According to r²SCAN with spin–orbit coupling, electrons in YScO3 [P63cm] has a thermopower at 300 K for a doping level of 1e+18 cm⁻³ of -637 uV/K, a thermopower at 300 K for a doping level of 1e+19 cm⁻³ of -438 uV/K, a thermopower at 300 K for a doping level of 1e+20 cm⁻³ of -241 uV/K and a thermopower at 300 K for a doping level of 1e+21 cm⁻³ of -64 uV/K.